First-principles data

With r²SCAN, we obtain for NaHoS2 (space group R-3m) (remark: not the ground state) a volume of the conventional unit cell (hexagonal axes) of 268.9 Å³ and a number of atoms in the cell of 12.

With MACE-MPA-0 (machine-learned potential), we obtain for Mn2PtPdNi4 (space group Pmm2) a unit cell volume of 102.5 Å³ and a number of formula units Z of 1.

Calculations on PbBr2 (space group P42/mnm, No. 136) with GGA-PBE yield a cell volume (6 atoms) of 238.2 Å³ and a volume per atom of 39.71 Å³.

Calculations on LiSr2Pt2 (space group Immm) with r²SCAN yield a unit-cell volume of 234.4 Å³ and a number of formula units Z of 2.

With r2SCAN+rVV10, we obtain for KPuTeCl2 (space group Cmcm) a conventional cell volume of 650.4 Å³ and a number of atoms in the cell of 20.

Calculations on CdO (space group Fm-3m, No. 225) with GGA-PBE yield a unit-cell volume (8 atoms) of 109.3 Å³ and a volume per atom of 13.67 Å³.

Calculations on Pb2HfGeN4 (space group Cm) with GGA-PBE yield a unit cell volume (16 atoms) of 268.6 Å³.

Calculations on CaFCl (space group P63/mmc, No. 194) with r²SCAN yield a cell volume V of 108.4 Å³, a number of atoms in the cell of 6 and a volume per atom of 18.06 Å³.

Calculations on GaTa2Si (space group P63/mmc, No. 194) with vdW-DF-C09 yield a volume of the conventional unit cell of 138.5 Å³, a number of atoms in the cell of 8 and a volume per atom of 17.31 Å³.

Calculations on Zn2HgCdTe4 (space group R3m, No. 160) with Stillinger-Weber (force field) yield a unit cell volume (hexagonal axes, 24 atoms) of 742.9 Å³ and a volume per atom of 30.96 Å³.

Calculations on ordered K0.5Li0.5O (space group Cmme, No. 67) with r²SCAN yield a unit cell volume (16 atoms) of 199.2 Å³.

Calculations on Mo2W5 (space group Fmmm, No. 69) with PET-OMAD-S (machine-learned potential) yield a cell volume (Z = 4) of 436.9 Å³.

Calculations on MnSe (space group P-43m, No. 215) with r2SCAN+rVV10 yield a unit-cell volume of 202.1 Å³ and a number of formula units Z of 4.

Calculations on Cu5MoNbTi (space group P4/mmm, No. 123) with r²SCAN yield a cell volume V (8 atoms) of 107.2 Å³ and a volume per atom of 13.40 Å³.

With r2SCAN+rVV10, we obtain for CdTe3 (space group Cc, No. 9) a unit cell volume (Z = 4) of 517.1 Å³.

With RPBE, we obtain for ordered HfGa0.75Al0.25 (space group Pmmm, No. 47) a conventional cell volume (8 atoms) of 153.1 Å³.

With r2SCAN+rVV10, we obtain for ReTe2 (space group P-1, No. 2) a unit cell volume of 311.8 Å³ and a number of atoms in the cell of 12.

With PET-OMat-S (machine-learned potential), we obtain for half-Heusler CoZrAs a cell volume V (12 atoms) of 198.8 Å³.

Calculations on moschelite (HgI) (space group I4/mmm) with BLYP+D3(BJ) (remark: doubtful: it relaxed to a cell whose proportions differ from the given one's by over 8%) yield a cell volume V of 249.6 Å³, a number of atoms in the cell of 8 and a volume per atom of 31.21 Å³.

Calculations on B1 BaS with LDA yield a cell volume of 248.3 Å³, a number of formula units Z of 4 and a volume per atom of 31.04 Å³.

With r²SCAN, we obtain for PaCl4 (space group I41/amd, No. 141) a unit cell volume (Z = 4) of 540.9 Å³.

Calculations on LaFeGe2O7 (space group P21/c) with r2SCAN+U yield a unit-cell volume (44 atoms) of 570.7 Å³.

With HSE06+D3, we obtain for C6H18N8O6S2 (space group P-1, No. 2) a unit cell volume of 364.0 Å³ and a number of atoms in the cell of 40.

Calculations on PdBi (space group Cmc21, No. 36) with GGA-PBE yield a unit cell volume of 703.4 Å³, a number of atoms in the cell of 32 and a volume per atom of 21.98 Å³.